With HSE06, we obtain for BaCuCrTeS2 [P21/m] (remark: doubtful) an electron effective mass of 0.57 mₑ.
With r2SCAN, we obtain for Ca₂Pt₂Zn₁₅ [R-3m] a bare conduction-electron plasma energy E_p of 4.14 eV, a minimum Drude plasma frequency over polarization directions of 3.77 eV, a ħω of the lowest plasmon of 11.92 eV, a Q_LSP (−ε′/ε″) at 633 nm of 1.0, a fraction of incident sunlight absorbed by an opaque specimen of 26 % and a visible light transmittance of a 10 nm film of 25 %.
With r2SCAN, we obtain for V6AuAs [Pm-3] (remark: The state that began with all its spins parallel has moments of quite other sizes, and lies 19 meV per spin above this order in r2SCAN, which is far less than in the model. So its spins don't follow the model, and none of these values can be relied on) a Weiss temperature of -1030 K.
With HSE06, we obtain for YbBPO₅ [P3₂21] a calculated energy band gap of 3.37 eV.